First-principles data

Calculations on ScZrTi2Bi2 in I4mm with DFT-r2SCAN yield a maximum spin moment within an atomic sphere of 0.87 μ_B and a ΔE (lowest non-altermagnetic order minus lowest altermagnetic order) of -70 meV per magnetic atom.
Calculations on NaBaAgGeS4 in I-4 with DFT-r2SCAN yield an elastic stiffness constant C16 of 4.0 GPa.
With DFT-r2SCAN, we obtain for YSc3Se6 in P21/m an elastic stiffness constant C46 of 1.4 GPa.
With r2SCAN+rVV10, we obtain for Cr2TaSe6 in C2/m a Cr 3d PDOS at E_F (states/eV/Cr atom) of 0.29, a Ta 5d PDOS at E_F (states/eV/Ta atom) of 0.40 and a Se 4p PDOS at E_F (states/eV/Se atom) of 0.31.
Calculations on TiO2 in P21/c with DFT-PBEsol yield a minimum optical phonon frequency ω_min at the Γ point (imaginary modes negative) of 15.23 cm⁻¹.
Calculations on Cs4IrO4 in C2/m with DFT-r2SCAN yield a volume per atom of 24.8 Å³ per atom.
With HSE06 with r2SCAN's spin-orbit shift, we obtain for a PtSTe/MoSe2 heterobilayer a calculated energy gap of MoSe2 of 1.795 eV and a calculated energy gap of PtSTe of 1.230 eV.
Calculations on RaLuCuSe3 in Cmcm with r2SCAN+rVV10 yield a zz component of the Ra electric-field-gradient tensor in its principal axis system of 8.35 ×10²¹ V/m², an asymmetry parameter η of the Ra EFG tensor of 0.65, a zz component of the Lu electric-field-gradient tensor in its principal axis system of 3.19 ×10²¹ V/m², an asymmetry parameter η of the Lu EFG tensor of 0.45, a Lu quadrupolar coupling magnitude of 270 MHz and a maximum lutetium nuclear quadrupole resonance (NQR) frequency of 56.6 MHz.
With SCAN+rVV10, we obtain for MgZnCd2S2Se2 in Pm a harmonic mean of the directional hole effective masses of 0.384 m_e and an excess enthalpy over a mechanical mixture of Pm MgCd3S2Se2 and Pm MgZn3S2Se2 of 13.72 meV atom⁻¹.
Calculations on ordered CaPd2Ga0.5Al1.5 in P-4m2 with DFT-r2SCAN yield a Ca 3d PDOS at E_F (states/eV/Ca atom) of 0.38, a Pd 4d PDOS at E_F (states/eV/Pd atom) of 0.21, a Ga 4s PDOS at E_F (states/eV/Ga atom) of 0.048, a Ga 4p PDOS at E_F (states/eV/Ga atom) of 0.54 and an Al 3p PDOS at E_F (states/eV/Al atom) of 0.49.
Calculations on a WTeS/W0.5Mo0.5Se2 heterobilayer with r2SCAN+rVV10 with HSE06 band edges (remark: this method failed a lab check: barrier for holes) yield a valence band lineup (W0.5Mo0.5Se2 measured from WTeS) of 0.578 eV.
With r2SCAN+rVV10, we obtain for Ca4AsBr5 in C2/m a mean Bader basin volume V_Bader of Ca of 14.0 Å3, a mean Bader basin volume V_Bader of As of 40.5 Å3 and a mean Bader basin volume V_Bader of Br of 41.0 Å3.
Calculations on SrLa2Mn2O7 in I4/mmm with r2SCAN+U yield an unscreened Drude plasma energy of 2.26 eV, a minimum unscreened plasma energy over polarizations of 0.24 eV, an energy of the lowest plasmon mode of 11.76 eV, an absorptance averaged over the solar spectrum in the opaque limit of 76 %, a T_lum (film thickness 10 nm) of 83 % and a spectral width of the indefinite-permittivity range of 0.65 eV.
With DFT-r2SCAN, we obtain for Sc2Mg3Zr3 in Amm2 an average Sc Bader charge of 1.02 e, an average Mg Bader charge of 0.98 e and an average Zr Bader charge of -1.66 e.
Calculations on BaAsS2 in P21/c with r2SCAN+rVV10 yield an elastic stiffness constant C46 of 3.2 GPa.
Calculations on the (310) surface of skutterudite IrP3 in Im-3 (ending in P over 2 P, 2 P (out of 3 P) and 2 Ir, from the bulk band edges) with DFT-r2SCAN yield a surface electron affinity χ of 4.18 eV.
With DFT-HSE06, we obtain for pirquitasite (Ag2ZnSnS4) in I-4 a minimum optical phonon frequency ω_min at the Γ point (imaginary modes negative) of 38.80 cm⁻¹.
Calculations on Cu3TaTe3Se in R3m (temperature: 300) with derived from AMSET without the carriers' screening of phonons (r2SCAN's bands fitted to HSE06's, with spin-orbit coupling), and from the phonons' Boltzmann equation (r2SCAN) yield a dimensionless figure of merit at 600 K, optimised over electron concentration, with the phonon thermal conductivity scaled from 300 K of 0.7.
With HSE06+SOC, we obtain for electron transport in La2(CN2)NCl in Cmmm a maximum PF/τ at 300 K with a Seebeck coefficient of at least 100 μV/K in magnitude of 3.8 ×10¹⁰ W/(m K² s).
Calculations on CaPtGe2Si in I4mm with DFT-r2SCAN yield a mean Bader basin volume V_Bader of Ca of 13.8 Å3, a mean Bader basin volume V_Bader of Pt of 26.2 Å3, a mean Bader basin volume V_Bader of Ge of 18.6 Å3 and a mean Bader basin volume V_Bader of Si of 17.6 Å3.
Calculations on the (110) SnGeS3 surface in P21/c (Sn termination above S) with r2SCAN+rVV10 yield a vertical relaxation of surface tin (negative towards the centre of the slab) of -0.20 Å.
Calculations on Ba2Sc2O5 in P4/mmm with DFT-r2SCAN yield a K/G of 2.31, a longitudinal sound velocity v_L of 5.93 km s⁻¹, a transverse acoustic velocity of 3.11 km s⁻¹, a Debye-averaged speed of sound of 3.48 km s⁻¹, a Debye temperature θ_D of 413 K and a κ_L,min of 1.1 W/mK.
With DFT-r2SCAN, we obtain for Sc5Si3 in I4/mcm a Weiss constant θ of 55 K.
With DFT-r2SCAN, we obtain for Sr2Mg2Zn3 in C2/m a mean Bader basin volume V_Bader of Sr of 21.5 Å3, a mean Bader basin volume V_Bader of Mg of 12.0 Å3 and a mean Bader basin volume V_Bader of Zn of 36.6 Å3.